Calculated properties

PBEsol+SOC gives CaCoMnGe2 (I-4m2, No. 119) a total spin moment per formula unit of 2.37 μB. DFT (PBE) gives B2 CoFe (Pm-3m, No. 221) a total spin moment per formula unit of 4.51 μB. HSE06 hybrid DFT predicts that Ca3Cu12RhSn16O48 (P1, No. 1) (remark: the magnetic order is undecided) has a total spin moment per formula unit of 9.00 μB. r²SCAN+rVV10 gives Hg3In2Te6 (C2, No. 5) a total spin moment per formula unit of 0.00 μB. r2SCAN meta-GGA predicts that W3Sb (P4/nmm, No. 129) has a total spin moment per formula unit of 0.00 μB. r2SCAN meta-GGA gives InSb2Se4Cl (C2/m, No. 12) a total spin moment per formula unit of 0.00 μB. HSEsol gives Ba15AgSn8Te24 (P1) (remark: the magnetic order is undecided) a total spin moment per formula unit of 1.00 μB. r2SCAN meta-GGA predicts that MnSe2 (Pnnm) has a total spin moment per formula unit of 0.00 μB. r²SCAN+rVV10 gives Fe2Ga2Te5 (P2) a total spin moment per formula unit of 0.00 μB. r2SCAN meta-GGA gives W2MoAu2Si5 (Pmmn, No. 59) a total spin moment per formula unit of 0.00 μB. r²SCAN+rVV10 gives SrIn4I6 (P4/mnc, No. 128) a total spin moment per formula unit of 0.00 μB. HSE06 hybrid DFT predicts that Li2Zn3Ge3O4N4 (P-4, No. 81) has a total spin moment per formula unit of 0.00 μB.